We ran G0W0@r2SCAN on stibnite-type bismuth(III) sulfide (based on the r²SCAN-rVV10 crystal structure) and found that its calculated band-gap energy is 2.0 eV. Measurements on it find a band gap of 1.3 eV (298 K).